| formula | space group | case | functional | remark | result |
|---|---|---|---|---|---|
| Zr₂AuCu | P4/mmm, tetragonal | - | HISS | - | average vF 3.068 10⁵ m/s |
| alpha-ditantalum carbide | P-3m1, trigonal | strained +1.12% in shear between [1-100] and [0001] | MS2 | doubtful | average vF 4.301 10⁵ m/s |
| Ti₂Rh | I4/mmm, tetragonal | - | LAK | - | average vF 4.278 10⁵ m/s |
| tetragonal caesium superoxide | I4/mmm, tetragonal | -1.2% (001) biaxial strain | optB88-vdW | - | average vF 0.975 10⁵ m/s; strain energy Es 1.577 meV/atom; average in-plane stress (tensile positive) -0.944 GPa |